Computed values

According to r2SCAN+SOC, Sn2Ba3P4 in C2/c has a valence spin splitting of 0.00 meV, a valence spin splitting coefficient α of 0.00 eV Å, a conduction spin splitting of 0.00 meV and a conduction spin splitting coefficient α of 0.00 eV Å. According to r2SCAN+SOC, CaTiS3O12 in R3c has a valence spin splitting of 0.00 meV and a conduction spin splitting of 0.00 meV. At the r2SCAN+SOC level, C14H10ClNO2 in P-1 shows a valence spin splitting of 0.00 meV, a valence spin splitting coefficient α of 0.00 eV Å, a conduction spin splitting of 0.00 meV and a conduction spin splitting coefficient α of 0.00 eV Å. According to r2SCAN+SOC, SrCaSn in P4/nmm has a valence spin splitting of 0.00 meV, a valence spin splitting coefficient α of 0.00 eV Å, a conduction spin splitting of 0.00 meV and a conduction spin splitting coefficient α of 0.00 eV Å. According to r2SCAN+SOC, Na7O2At3 in I4/mmm has a valence spin splitting of 0.00 meV, a valence spin splitting coefficient α of 0.00 eV Å, a conduction spin splitting of 0.00 meV and a conduction spin splitting coefficient α of 0.00 eV Å. At the r2SCAN+SOC level, TlNaCsSb in R3m shows a valence spin splitting of 220 meV and a conduction spin splitting of 250 meV. At the r2SCAN+SOC level, Zn4P6Se18 in C2/m shows a valence spin splitting of 0.00 meV, a valence spin splitting coefficient α of 0.00 eV Å, a conduction spin splitting of 0.00 meV and a conduction spin splitting coefficient α of 0.00 eV Å. At the r2SCAN+SOC level, K5O2Cl in I4/mcm shows a valence spin splitting of 0.00 meV, a valence spin splitting coefficient α of 0.00 eV Å, a conduction spin splitting of 0.00 meV and a conduction spin splitting coefficient α of 0.00 eV Å. According to r2SCAN+SOC, Ag3CuS2 in I41/amd has a valence spin splitting of 0.00 meV, a valence spin splitting coefficient α of 0.00 eV Å, a conduction spin splitting of 0.00 meV and a conduction spin splitting coefficient α of 0.00 eV Å. At the r2SCAN+SOC level, Pb2Cs2TeSe2 in C2/m shows a valence spin splitting of 0.00 meV, a valence spin splitting coefficient α of 0.00 eV Å, a conduction spin splitting of 0.00 meV and a conduction spin splitting coefficient α of 0.00 eV Å. At the r2SCAN+SOC level, RhHg2KF8 in P2/m shows a valence spin splitting of 0.00 meV, a valence spin splitting coefficient α of 0.00 eV Å, a conduction spin splitting of 0.00 meV and a conduction spin splitting coefficient α of 0.00 eV Å. At the r2SCAN+SOC level, Zn3(AsO4)2·4H2O in P-1 shows a valence spin splitting of 0.00 meV, a valence spin splitting coefficient α of 0.00 eV Å, a conduction spin splitting of 0.00 meV and a conduction spin splitting coefficient α of 0.00 eV Å. At the r2SCAN+SOC level, C13H11N3O3S in C2 shows a valence spin splitting of 0.00 meV and a conduction spin splitting of 0.00 meV. According to r2SCAN+SOC, Li2Cs3I5 in Imm2 has a valence spin splitting of 0.00 meV and a conduction spin splitting of 0.00 meV. At the r2SCAN+SOC level, Rb2NaAsBr6 in P21/c shows a valence spin splitting of 0.00 meV, a valence spin splitting coefficient α of 0.00 eV Å, a conduction spin splitting of 0.00 meV and a conduction spin splitting coefficient α of 0.00 eV Å. At the r2SCAN+SOC level, CdBr2 in P63mc shows a valence spin splitting of 0.00 meV and a conduction spin splitting of 0.00 meV. According to r2SCAN+SOC, Pa4Li3NaO12 in Im-3 has a valence spin splitting of 0.00 meV, a valence spin splitting coefficient α of 0.00 eV Å, a conduction spin splitting of 0.00 meV and a conduction spin splitting coefficient α of 0.00 eV Å. At the r2SCAN+SOC level, C12H18N8O2 in P-1 shows a valence spin splitting of 0.00 meV, a valence spin splitting coefficient α of 0.00 eV Å, a conduction spin splitting of 0.00 meV and a conduction spin splitting coefficient α of 0.00 eV Å. According to r2SCAN+SOC, stannous tungstate (SnWO4) in P21/c has a valence spin splitting of 0.00 meV, a valence spin splitting coefficient α of 0.00 eV Å, a conduction spin splitting of 0.00 meV and a conduction spin splitting coefficient α of 0.00 eV Å. According to r2SCAN+SOC, Zn2K2AsP in P-6m2 has a valence spin splitting of 0.00 meV and a conduction spin splitting of 0.00 meV. According to r2SCAN+SOC, Al2RbCsBr8 in R-3 has a valence spin splitting of 0.00 meV, a valence spin splitting coefficient α of 0.00 eV Å, a conduction spin splitting of 0.00 meV and a conduction spin splitting coefficient α of 0.00 eV Å. At the r2SCAN+SOC level, CdAgYCl6 in P-31c shows a valence spin splitting of 0.00 meV, a valence spin splitting coefficient α of 0.00 eV Å, a conduction spin splitting of 0.00 meV and a conduction spin splitting coefficient α of 0.00 eV Å. According to r2SCAN+SOC, PaIn2LiS6 in R3 has a valence spin splitting of 60 meV and a conduction spin splitting of 43 meV. According to r2SCAN+SOC, yttrium arsenate (YAsO4) in P21/c has a valence spin splitting of 0.00 meV, a valence spin splitting coefficient α of 0.00 eV Å, a conduction spin splitting of 0.00 meV and a conduction spin splitting coefficient α of 0.00 eV Å.